At the PBEsol+DMFT level, Re₂CoAl₃ (P4/mmm) shows a γ of 12.198 mJ/(mol K²).